DFT results

Calculations on a carbon interstitial defect (C<sub>i</sub>) in Nb2 O3 [C2/c] with r2SCAN (remark: with a doubt in its output) yield a binding energy of one added C atom of -4.17 eV.